Computed values

crystal  space group  method  result
NbSe₂Te₂W  P3m1, no. 156  rev-vdW-DF2  cell volume (6 atoms) 146.8 Å³
NbS  Cmcm, no. 63  MS-PBEl  volume of the unit cell (Z = 4) 123.7 Å³; volume per atom 15.46 Å³